First-principles data

Calculations on holmium iron boride (HoFe3B3) (#194) with GGA-PBE yield a cell volume (Z = 2) of 167.7 Å³.
With r²SCAN, we obtain for lithium zirconium tantalum nitride (LiZr2TaN4) (#123) a unit cell volume (8 atoms) of 87.28 Å³.